Reported measurements

formula & method & unit-cell volume \\
\hline
Pr2Ni7 (Gd2Co7 type, R-3m, hexagonal axes, Z = 6, powder) & experiment & 798 Å³, or 14.78 Å³ per atom \\